Computed values

When a substitutional Ti impurity at the Fe site in epsilon-iron monosilicide (12.5% Ti doping) is calculated with PBEsol+DMFT, the max. long-lived d moment (PM state) is 0.236 μB and the largest equal-time local magnetic moment of any d shell is 1.644 μB.
When Nb4MnFe3 [Im-3m] is calculated with PBEsol+DMFT, the max. long-lived d moment (PM state) is 0.988 μB, the largest equal-time local magnetic moment of any d shell is 1.934 μB and the effective mass enhancement is 2.339.
We ran PBEsol+DMFT on Li2MnGeSe4 [I-42m] and found that its max. long-lived d moment (PM state) is 4.805 μB and its largest equal-time local magnetic moment of any d shell is 4.826 μB.
When Co2Pt2NiAl [C2/m] (uniaxial [001] strain of +3%, laterally clamped) is calculated with PBEsol+DMFT, the max. long-lived d moment (PM state) is 1.153 μB, the largest equal-time local magnetic moment of any d shell is 1.707 μB and the effective mass enhancement is 2.718.
When Co10NiPtAl4 [Imm2] is calculated with PBEsol+DMFT, the max. long-lived d moment (PM state) is 0.577 μB, the largest equal-time local magnetic moment of any d shell is 1.522 μB and the effective mass enhancement is 1.878.
When ZrNi2P2 [I4/mmm] (-0.5% biaxial strain in the (100) plane) is calculated with PBEsol+DMFT, the max. long-lived d moment (PM state) is 0.000 μB, the largest equal-time local magnetic moment of any d shell is 0.951 μB and the effective mass enhancement is 1.073.
When TaMn2Si (110) [Fm-3m] (6.2 Å thin film) is calculated with PBEsol+DMFT, the max. long-lived d moment (PM state) is 1.365 μB, the largest equal-time local magnetic moment of any d shell is 2.340 μB and the effective mass enhancement is 2.429.
When RhPt5 [Cmmm] (+1.5% biaxial strain parallel to (010)) is calculated with PBEsol+DMFT, the max. long-lived d moment (PM state) is 0.289 μB, the largest equal-time local magnetic moment of any d shell is 1.302 μB and the effective mass enhancement is 1.082.